GeSi8C (R3m) was studied in GFN1-xTB (tight binding), where its cell volume V (hexagonal axes) equals 598.8 Å³ and its number of atoms in the cell equals 30.